{"formula": "Y3Mg2CrS8", "sg": "R-3m", "xc": "r2SCAN", "average spin moment m_s per Cr site including the moments it induces [μB]": 3}
{"formula": "VRh2Au2", "sg": "I4/mmm", "xc": "r2SCAN", "average spin moment m_s per V site including the moments it induces [μB]": 0.84}
{"formula": "Cs3Mn2Br7", "sg": "I4/mmm", "xc": "r2SCAN+U+rVV10", "average spin moment m_s per Mn site including the moments it induces [μB]": 5}
{"formula": "BaVTeO6", "sg": "P-31c", "xc": "r2SCAN", "average spin moment m_s per V site including the moments it induces [μB]": 1}
{"formula": "CaCrSi4O10", "sg": "P4/ncc", "xc": "r2SCAN+U", "average spin moment m_s per Cr site including the moments it induces [μB]": 4}
{"formula": "Cs3Cr2Br7", "sg": "I4/mmm", "xc": "r2SCAN", "average spin moment m_s per Cr site including the moments it induces [μB]": 3.99}
{"formula": "C6H12MnO14P2", "sg": "P-1", "xc": "r2SCAN+U+rVV10", "average spin moment m_s per Mn site including the moments it induces [μB]": 5}
{"formula": "CaCu3Ni4O12", "sg": "Im-3", "xc": "r2SCAN", "average spin moment m_s per Ni site including the moments it induces [μB]": 0.75}
{"formula": "Y2IrO6", "sg": "P42/mnm", "xc": "r2SCAN", "average spin moment m_s per Ir site including the moments it induces [μB]": 2.8}
{"formula": "Nd3MnAlS7", "sg": "P63", "xc": "r2SCAN", "average spin moment m_s per Mn site including the moments it induces [μB]": 4.92}
{"formula": "Mn(SCN)2", "sg": "C2/m", "xc": "r2SCAN", "average spin moment m_s per Mn site including the moments it induces [μB]": 4.94}
{"formula": "FeCO3", "sg": "C2/c", "xc": "r2SCAN+U", "average spin moment m_s per Fe site including the moments it induces [μB]": 4}
{"formula": "perovskite NaOsO3", "xc": "r2SCAN", "average spin moment m_s per Os site including the moments it induces [μB]": 2.14}
{"formula": "Eu2ScSbO6", "sg": "Fm-3m", "xc": "r2SCAN+U", "average spin moment m_s per Eu site including the moments it induces [μB]": 6.99}
{"formula": "EuZn2Sb2", "sg": "P-3m1", "xc": "r2SCAN+U", "average spin moment m_s per Eu site including the moments it induces [μB]": 6.98}